Computed values

We ran GGA-PBE on Pb$_3$HfTi$_2$O$_9$ (P4mm) and found that its cell volume is 211.2 Å³ and its number of formula units Z is 1.
We ran r2SCAN+rVV10 on NiPdAs$_4$ (P2$_1$/c) and found that its volume of the conventional unit cell is 202.4 Å³, its number of atoms in the cell is 12 and its volume per atom is 16.87 Å³.
We ran PET-OMat-S (machine-learned potential) on Ti2W2AgCu5 (P4mm) and found that its unit cell volume (10 atoms) is 144.4 Å³.
We ran MACE-MPA-0 (machine-learned potential) on LiNbO3 (C2/m) and found that its cell volume (20 atoms) is 253.3 Å³ and its volume per atom is 12.66 Å³.
We ran HSE06 hybrid DFT on Ga$_6$PAs$_4$Sb (P3m1) and found that its unit cell volume is 280.4 Å³ and its number of formula units Z is 1.
When Cu3Ag3Sn2Sb2 (Pm) is calculated with r2SCAN meta-GGA, the volume of the conventional unit cell (Z = 1) is 195.4 Å³ and the volume per atom is 19.54 Å³.
We ran r2SCAN+rVV10 on LuYRh4 (F-43m) and found that its volume of the unit cell (Z = 4) is 410.2 Å³ and its volume per atom is 17.09 Å³.
We ran r2SCAN+rVV10 on CsB2C4N (Amm2) and found that its unit cell volume is 467.2 Å³ and its number of atoms in the cell is 32.
When AuHgS (C2/m) is calculated with PET-OMAD-S+D3(BJ) (machine-learned potential) (remark: doubtful: it relaxed to a cell whose proportions differ from the given one's by over 8%), the volume of the conventional unit cell (12 atoms) is 259.7 Å³.
When Hf$_2$S (dihafnium sulfide) (P6$_3$/mmc) is calculated with r2SCAN+rVV10, the unit cell volume is 115.1 Å³ and the number of formula units Z is 2.
When ZrGeTe (P4/nmm) is calculated with r2SCAN+rVV10, the unit cell volume is 137.0 Å³ and the number of atoms in the cell is 6.
We ran SevenNet-0 (machine-learned potential) on Sr$_2$ScBiO$_6$ (Fm-3m) and found that its volume of the conventional unit cell (Z = 4) is 582.1 Å³.
When L12 Fe$_3$Pd (Pm-3m) is calculated with EAM (force field), the cell volume (Z = 1) is 50.71 Å³ and the volume per atom is 12.68 Å³.
When B2 potassium chloride (Pm-3m) is calculated with DFT-LDA, the unit cell volume (Z = 1) is 47.94 Å³.
We ran r2SCAN meta-GGA on TiMo$_2$ (I4/mmm) and found that its volume of the conventional unit cell (6 atoms) is 94.18 Å³.
We ran r2SCAN meta-GGA on InHCl (Immm) (remark: doubtful: it relaxed to a cell whose proportions differ from the given one's by over 8%) and found that its volume of the unit cell is 404.2 Å³, its number of formula units Z is 4 and its volume per atom is 33.68 Å³.
We ran PBE+U on Ba$_3$NiSi$_2$O$_8$ (C2/c) and found that its unit cell volume is 810.3 Å³ and its number of atoms in the cell is 56.
When NbGe (F-43m) is calculated with r2SCAN meta-GGA, the unit cell volume (Z = 4) is 197.7 Å³.
When Cd$_4$MgHgSe$_4$Te$_2$ (Pmm2) is calculated with r2SCAN0+SOC, the unit cell volume is 361.5 Å³, the number of formula units Z is 1 and the volume per atom is 30.13 Å³.
We ran GGA-PBEsol on Ni$_4$GeSi$_3$ (Pm) and found that its unit-cell volume is 97.11 Å³ and its number of formula units Z is 1.
We ran DFT-LDA on CrS (P63/mmc) and found that its volume of the unit cell is 48.85 Å³ and its number of formula units Z is 2.
We ran GGA-PBEsol on ZnHg$_5$Se$_4$Te$_2$ (P3m1) and found that its unit cell volume (12 atoms) is 355.4 Å³ and its volume per atom is 29.62 Å³.
When K$_2$ZrWN$_4$ (I-4) is calculated with r2SCAN meta-GGA, the cell volume is 298.2 Å³ and the number of formula units Z is 2.
When HfCl$_4$ (hafnium tetrachloride) (P2/c) is calculated with PBE+D3(BJ), the unit cell volume (10 atoms) is 272.8 Å³ and the volume per atom is 27.28 Å³.
When δ-titanium nitride is calculated with rSCAN, the unit cell volume is 75.94 Å³ and the number of formula units Z is 4.
When Li$_{12}$O$_4$ICl$_3$ (Im-3m) is calculated with r2SCAN meta-GGA, the cell volume is 484.8 Å³ and the number of formula units Z is 2.
When Na$_6$NbPS$_8$ (F-43m) is calculated with r2SCAN meta-GGA, the unit cell volume (Z = 4) is 2565 Å³ and the volume per atom is 40.08 Å³.
We ran PW91 on Li$_5$Cd$_2$ (R-3m) and found that its unit cell volume (hexagonal axes, Z = 3) is 380.2 Å³.
We ran r2SCAN meta-GGA on ScNbCo (C2/m) and found that its unit-cell volume (24 atoms) is 411.6 Å³.
When HfNb$_2$Ir$_9$ (P-3m1) is calculated with r2SCAN meta-GGA, the conventional cell volume is 179.7 Å³ and the number of formula units Z is 1.
When NaIrS$_2$ (R-3m) is calculated with r2SCAN+D3(BJ)-ATM, the unit cell volume (hexagonal axes, Z = 3) is 209.5 Å³.
We ran MACE-MPA-0 (machine-learned potential) on ordered In$_{0.375}$Ga$_{0.125}$Al$_{0.5}$As (Pm) and found that its unit cell volume is 409.7 Å³ and its number of atoms in the cell is 16.